Simulation summary

Crystal; Symmetry; System; Theory; Remark; Result
trigonal PmRhTeO6; #163; -; DFT-r2SCAN; -; "average net Bader charge per Pm atom 2.35 e; average net Bader charge per Rh atom 1.41 e; average net Bader charge per Te atom 3.37 e; average net Bader charge per O atom -1.19 e"
HfZrFe2Ir2Al2; P-4m2; -; DFT-r2SCAN; -; "5d orbital population per Ir atom (occupied states) 8.0; occupied Ir 5d band center relative to the valence band maximum -3.50 eV; 3p orbital population per Al atom (occupied states) 2.4; occupied Al 3p band center relative to the valence band maximum -3.57 eV"
SrHfZrIr2; I-4m2; -; DFT-r2SCAN; -; "average Bader volume per Sr atom 18.9 Å^3; average Bader volume per Hf atom 16.2 Å^3; average Bader volume per Zr atom 15.6 Å^3; average Bader volume per Ir atom 31.9 Å^3"
RbTlNiBr6; P312; -; r2SCAN+U+rVV10; -; "effective density of states at the valence band edge at 300 K 5.2e+20 per cm³; energy separation to the next valence band of the same spin 0.00 eV; energy distance to the opposite-spin VBM 0.13 eV"
orthorhombic Ca4Ga3Si; #25; -; DFT-r2SCAN; -; "G 29.0 GPa; E 71.4 GPa; Poisson's ratio 0.23; density ρ 3.21 g/cc; bulk modulus −V(∂P/∂V) 43.7 GPa; universal elastic anisotropy index 0.37"
orthorhombic Ca2SnTe3; #71; -; HSE06 + SOC; -; "Seebeck coefficient Sa of the undoped material at 900 K -219 uV/K; Sb (undoped, 900 K) -326 uV/K; undoped c-axis Seebeck coefficient at 900 K 353 uV/K"
monoclinic HgAs2; #12; -; r2SCAN+rVV10; -; "monolayer IP 4.91 eV; electron affinity of the monolayer 4.06 eV; layer thickness z_max − z_min from atomic coordinates 1.62 Å; layer-to-layer distance in the crystal 4.05 Å; closest atomic contact between neighboring layers 3.37 Å"
monoclinic Cu2CdSiTeS3; #8; -; HSE06 + SOC; -; "largest principal value of the undoped σ/τ tensor at 900 K 0.00027 ×10¹⁸ per Ω m s; undoped σ/τ along the second-best conducting axis at 900 K 0.00017 ×10¹⁸ per Ω m s; undoped electrical conductivity over relaxation time along the third principal axis at 900 K 0.00014 ×10¹⁸ per Ω m s"
rhombohedral Mg2GaVO6; #146; temp. 300 K; DFT-r2SCAN; -; "ω at 50% κph accumulation (100 nm grains) 90 cm⁻¹; ω at 90% κph accumulation (100 nm grains) 304 cm⁻¹"
triclinic C11H10Cl2N2O4; #2; -; r2SCAN+rVV10; -; first-neighbor distance r(C–Cl) 1.73 Å
V4O7; P-1; (001) surface, ending in O over VO; DFT-r2SCAN; -; γ_surf 1.1 J m-2
orthorhombic MnFe6CoB4; #35; neutral vacancy on the B sublattice (VB) (next to 2 B and 8 Fe), 36-atom host supercell, chemical potentials taken from the elemental phases; r2SCAN+rVV10; doubtful: it includes the strain energy of another functional's geometry; E_f 1.8 eV
MnFeCoSb; F-43m; -; DFT-r2SCAN; -; D(EF) with spin-orbit interaction 0.47 per eV per atom
orthorhombic Cs5Nb2S4Cl9; #71; Ti-on-Nb substitution (TiNb), 1-in-4 replacement; DFT-PBEsol; -; "total spin moment per cell 1 μ_B; max. atomic spin moment ms 0.359 μ_B"
monoclinic HfPdAg; #12; -; DFT-r2SCAN; -; enthalpy of formation -0.5 eV atom⁻¹
orthorhombic AgInZrS4; #74; -; r2SCAN + SOC; The undoped crystal's own electrons and holes change the coefficient by 10 μV/K or more up to 10¹⁸ per cm³ at 900 K, and the second set's often at heavier doping and lower temperature too. Those values hang on the gap, and on giving electrons and holes the same relaxation time. r2SCAN usually makes a gap too narrow. HSE06 gives these bands a gap of 1.45 eV; "Seebeck coefficient Sa of the undoped material at 600 K 39 uV/K; Seebeck coefficient Sa of the undoped material at 900 K 30 uV/K; Sb (undoped, 600 K) -400 uV/K; Sb (undoped, 900 K) -254 uV/K; undoped c-axis Seebeck coefficient at 600 K -362 uV/K; undoped c-axis Seebeck coefficient at 900 K -272 uV/K"
hexagonal LaIr; #194; -; PET-OMAD-S (machine-learned potential); -; volume per atom 25 Å³ per atom
cubic ScPd2Li; #225; -; AM05; -; "589 nm reflectivity 50.82 %; refractive index n (λ = 589 nm) 2.234; Im(ñ) at 589 nm 2.777; refractive index n (λ = 193 nm) 0.956; Im(ñ) at 193 nm 2.112"
monoclinic Cu2InSi; #11; (001) facet, film 12.5 angstroms in thickness; N12; -; DOS within ~0.2 eV of EF 0.366 states/eV per atom
BaW2O6; P-31m; -; DFT-r2SCAN; -; "589 nm reflectivity 5.150 %; refractive index n (λ = 589 nm) 1.587; Im(ñ) at 589 nm 0.019; refractive index n (λ = 193 nm) 1.687; Im(ñ) at 193 nm 0.927"
cubic TaZnRhAl; #216; -; PET-OMAD-S (machine-learned potential); -; "modulus of rigidity (Hill average) 25.44 GPa; E_Hill 72.84 GPa; Hill-averaged Poisson ratio 0.431"
tetragonal CaCuN; #131; -; DFT-PBEsol; doubtful: the gap is so narrow that the bands may be inverted; hole effective mass (harmonic mean over directions) 1.401 m_0
trigonal MoCr3Ga2C2; #156; -; r2SCAN + SOC; -; "Mo orbital moment for magnetization along the c axis -0.005 μ_B; m_orb(Mo) for M ∥ a -0.001 μ_B"
monoclinic HgSn2Bi2; #12; -; r2SCAN+rVV10; -; "G 17.4 GPa; E 46.5 GPa; Poisson's ratio 0.34; density ρ 9.89 g/cc; bulk modulus −V(∂P/∂V) 45.0 GPa; universal elastic anisotropy index 3.2"